Simulation summary

At the r²SCAN+rVV10 shifted to the HSE06 gap level, Ba4CuInS6 in P21/c, #14 shows a calculated onset above band gap of 0.35 eV, an onset of direct absorption at 10 per μm of 3.49 eV, a direct absorption at 589 nm of 0.00 per μm and an efficiency of an ideal solar cell 0.5 μm thick by direct absorption of 7.0 %.

According to r²SCAN shifted to the HSE06 gap, NaP7 in I41/acd, #142 has a calculated onset above band gap of 0.10 eV, an onset of direct absorption at 10 per μm of 2.69 eV, a direct absorption at 589 nm of 0.00 per μm and an efficiency of an ideal solar cell 0.5 μm thick by direct absorption of 11.0 %.

At the r²SCAN+rVV10 shifted to the HSE06 gap level, RuHBrCl6 in C2, #5 shows a calculated onset above band gap of 0.02 eV, an onset of direct absorption at 10 per μm of 1.62 eV, a direct absorption at 589 nm of 0.68 per μm and an efficiency of an ideal solar cell 0.5 μm thick by direct absorption of 27.3 %.

At the r²SCAN+U shifted to the HSE06 gap level, Na2Ce3Br8 in P1, #1 shows a calculated onset above band gap of 0.01 eV, an onset of direct absorption at 10 per μm of 0.85 eV, a direct absorption at 589 nm of 9.4 per μm and an efficiency of an ideal solar cell 0.5 μm thick by direct absorption of 24.1 %.

At the r²SCAN shifted to the HSE06 gap level, EuH2 (europium(II) hydride) in Pnma, #62 shows a calculated onset above band gap of 0.10 eV, an onset of direct absorption at 10 per μm of 1.96 eV, a direct absorption at 589 nm of 16 per μm and an efficiency of an ideal solar cell 0.5 μm thick by direct absorption of 24.4 %.

At the r²SCAN+U shifted to the HSE06 gap level, Ca2La8Cr5Ti5O30 in P-1, #2 shows a calculated onset above band gap of 0.37 eV, an onset of direct absorption at 10 per μm of 1.59 eV, a direct absorption at 589 nm of 7.3 per μm and an efficiency of an ideal solar cell 0.5 μm thick by direct absorption of 21.0 %.

According to r²SCAN shifted to the HSE06 gap, CuSnIrS4 in Imma, #74 has a calculated onset above band gap of 0.37 eV, an onset of direct absorption at 10 per μm of 2.44 eV, a direct absorption at 589 nm of 2.4 per μm and an efficiency of an ideal solar cell 0.5 μm thick by direct absorption of 19.4 %.

According to r²SCAN+rVV10 shifted to the HSE06 gap, C20H10F10 in P-1 has a calculated onset above band gap of 0.01 eV, an onset of direct absorption at 10 per μm of 2.39 eV, a direct absorption at 589 nm of 0.00 per μm and an efficiency of an ideal solar cell 0.5 μm thick by direct absorption of 12.8 %.

According to r²SCAN+rVV10 shifted to the HSE06 gap, Na3Nd2DyTe6 in C2/m, #12 (remark: 4f levels left out) has a calculated onset above band gap of 0.99 eV, an onset of direct absorption at 10 per μm of 2.79 eV, a direct absorption at 589 nm of 0.00 per μm and an efficiency of an ideal solar cell 0.5 μm thick by direct absorption of 5.6 %.

According to r²SCAN shifted to the HSE06 gap, K3CaPu2O9 in P-3m1 has a calculated onset above band gap of 0.17 eV, an onset of direct absorption at 10 per μm of 2.83 eV, a direct absorption at 589 nm of 0.00 per μm and an efficiency of an ideal solar cell 0.5 μm thick by direct absorption of 11.0 %.

At the r²SCAN+rVV10 shifted to the HSE06 gap level, MgGe2Te3 in Immm, #71 shows a calculated onset above band gap of 0.54 eV, an onset of direct absorption at 10 per μm of 1.14 eV, a direct absorption at 589 nm of 73 per μm and an efficiency of an ideal solar cell 0.5 μm thick by direct absorption of 8.6 %.

At the r²SCAN+rVV10 shifted to the HSE06 gap level, K2CeSc2S6 in C2/m, #12 shows a calculated onset above band gap of 0.38 eV, an onset of direct absorption at 10 per μm of 3.04 eV, a direct absorption at 589 nm of 0.00 per μm and an efficiency of an ideal solar cell 0.5 μm thick by direct absorption of 6.6 %.